1. MnGaRuO6 (space group P4_2nm, no. 102): HSE size of the largest magnetic moment inside any manganese atomic sphere 2.59 Bohr magnetons, size of the largest magnetic moment inside any ruthenium atomic sphere 1.61 Bohr magnetons, size of the largest magnetic moment inside any oxygen atomic sphere 0.15 Bohr magnetons
2. double perovskite Ba2NiMoO6 (space group Fm-3m, no. 225): r²SCAN calculated smallest direct gap 2.31 eV
3. stannite Cu2CdGeSe4 (space group I-42m), self-trapped electron: r²SCAN (remark: no self-trapped carrier was found) energy gain upon self-trapping 0.00 eV
4. BiSb3Se6 (space group Pm, no. 6): r²SCAN+D3(BJ) (remark: without LO-TO splitting) highest-frequency Γ mode without LO–TO splitting 205 1/cm
5. SrLiBi (space group P-6m2, no. 187): rMS-RPBEl (remark: doubtful: the gap is so narrow that the bands may be inverted) electron band mass 0.56 m_e
6. chalcopyrite BeSiP2, P monovacancy: r²SCAN with HSE06 band edges unpaired electron count at charge +1 0.00, unpaired electron count at charge 0 1, unpaired electron count at charge -1 0.00
7. C13H13N3O2 (space group P21): HSE calculated E_gap 2.81 eV
8. C2P2O6S2 (space group C2/c, no. 15), at a pressure of 6 GPa: HISS+SOC electron band mass 1.03 m_e
9. Hg2CdTe2Se (space group Cmc2_1, no. 36), Te monovacancy, at the allowed chemical potentials that minimize its formation energy: r²SCAN+rVV10 with HSE06 band edges (remark: further charges may be stable) ΔHf (EF = E_VBM + Eg/2) 1.01 eV
10. xenotime-type HoAsO4, electrons in the conduction band: HSE thermopower at 900 K for a doping level of 1e+18 cm⁻³ -533 μV K⁻¹, thermopower at 900 K for a doping level of 1e+19 cm⁻³ -336 μV K⁻¹, thermopower at 900 K for a doping level of 1e+20 cm⁻³ -155 μV K⁻¹
11. rock-salt SrSe (space group Fm-3m): GGA-PBEsol unit-cell parameter a 6.197 angstrom, theoretical density 4.651 g/cc, average nearest-neighbor distance ⟨dNN⟩ 3.098 angstrom, average distance d_avg from Sr to the 6 nearest atoms 3.098 angstrom [experiment: a = 6.23 Å (cF8), density = 4.544 g/cm³]
12. CuMnInSe3 (space group Cm): r²SCAN+rVV10 magnetic moment 0.00 μ_B/atom
13. V4CP2 (space group P-62m, no. 189): r²SCAN bulk modulus B0 221 GPa
14. Sc4Te4Se (space group C2/m, no. 12): r²SCAN+rVV10 elastic stiffness C11 94.9 GPa, elastic stiffness C12 38.7 GPa, elastic stiffness C13 27.8 GPa, elastic stiffness C22 105 GPa, elastic stiffness C23 21.1 GPa, elastic stiffness C33 115 GPa
15. Hf2Mn3Ir (space group R-3m, no. 166), under biaxial strain of -3% in the (11-20) plane: HSEsol (remark: not the ground state; doubtful) average volume per atom 15.7 Å³/atom
16. NaGaGeBrCl5 (space group P1, no. 1): DFT-LDA E_form -1.30 eV atom⁻¹